Crystal	Space group	Case	Functional	Lowest optical phonon at the zone centre (negative if imaginary) [cm⁻¹]
KLiMgS$_{2}$	I$\bar{4}$m2	-	MACE-MPA-0+D3(BJ) (machine-learned potential)	72.59
MoP	P-6m2	+2.4% uniaxial strain along [1-100], other dimensions held	rVV10	362.7
thortveitite-type Sc2Ge2O7	C2/m	-0.75% biaxial strain in the (100) plane	r2SCAN	23.11
CaBiTe$_{3}$	C2/m	-	r2SCAN	30.18